Q: What does r²SCAN give for La2FeGe3 (Fmmm)?
A: The states at the Fermi level per eV per atom of its element (La 5d) is 0.22, the states at the Fermi level per eV per atom of its element (La 4f) is 0.046, the states at the Fermi level per eV per atom of its element (Fe 3d) is 0.46, the states at the Fermi level per eV per atom of its element (Ge 4s) is 0.008 and the states at the Fermi level per eV per atom of its element (Ge 4p) is 0.11.

Q: What does r²SCAN give for ThRh2B2C (I4/mmm)?
A: The plasma energy is 4.4 eV, the root mean square Fermi speed is 0.73 ×10⁶ m/s, the states of both spins at Fermi level is 0.18 per eV per atom, the electron phonon coupling lambda is 0.26, the transport electron phonon coupling is 0.26 and the phonon energy below which half of the transport coupling lies is 20 meV.

Q: What does r2SCAN+rVV10 give for the fcc Au (111)/cubic BaF2 (110) interface, coincidence cell 3 (remark: this method failed a lab check: work of separation)?
A: The work of separation is 0.403 J/m².

Q: What does PET-OMAD-S (machine-learned potential) give for SrMg5SeS5 (P1)?
A: The bulk modulus is 67 GPa.

Q: What does r²SCAN give for SrFeAgP (P4/nmm)?
A: The net moment is 0.00 μB/atom.

Q: What does r²SCAN give for weberite Ca2Sb2O7?
A: The hole mass (along c) is 1.6 m_e, the hole mass (along b) is 1.9 m_e and the hole mass (along a) is 9.5 m_e.

Task: estimate the SevenNet-0 (machine-learned potential) result for Ca2MgTe3 (P-3m1).
Answer: volume 30.7 Å³/atom

Task: estimate the r²SCAN result for Rb2ThMo3O12 (C2/c).
Answer: distance to the next valence band 0.00 eV